Calculated properties

When triclinic C28H40Cl4N2Nb [P1] is calculated with r2SCAN+rVV10 shifted to the HSE06 gap, the calculated onset above band gap is 0.92 eV, the onset of direct absorption at 10 per μm is 2.42 eV, the direct absorption at 589 nm is 0.28 per μm and the efficiency of an ideal solar cell 0.5 μm thick by direct absorption is 7.0 %. When orthorhombic NbMo3CN [Imm2] is calculated with DFT (PBEsol), the lowest optical phonon at the zone centre (negative if imaginary) is 133.1 cm⁻¹, the electron-phonon coupling constant λ is 0.389 and the electrons' mean free path at 300 K is 6.136 nm. When monoclinic Na2Tm2B2TeO10 [P21/c] is calculated with DFT (r2SCAN), the nearest neighbours (B–O) is 1.35 Å, the nearest neighbours (Te–O) is 1.90 Å, the nearest neighbours (Tm–O) is 2.16 Å and the nearest neighbours (Na–O) is 2.32 Å. When V10Ge6B [P-31m] is calculated with DFT (r2SCAN), the elastic constant (C11) is 347 GPa, the elastic constant (C13) is 78.0 GPa, the elastic constant (C33) is 344 GPa, the elastic constant (C44) is 113 GPa and the elastic constant (C15) is 16.8 GPa. We ran DFT (r2SCAN) on La2TiIr3Ge4 [P-4m2] and found that its nearest neighbours (Ir–Ge) is 2.49 Å, its nearest neighbours (Ti–Ge) is 2.60 Å and its nearest neighbours (La–Ge) is 3.26 Å. We ran r2SCAN+rVV10 on monoclinic K2ReBr2Cl4 [C2/m] and found that its hole mass (along b) is 1.4 m_e and its hole mass (along c) is 1.5 m_e. When tetragonal Mn2NiSn [P4/mmm] is calculated with LAK (remark: doubtful: it includes the strain energy of another functional's geometry), the formation energy is -0.04 eV/atom. When monoclinic Sc5Se6S2 [P21] is calculated with DFT (r2SCAN), the density is 4.03 g/cm³, the energy above competing phases is 96 meV/atom, the cohesive energy is 5.03 eV/atom and the states at Fermi level is 0.40 per eV per atom.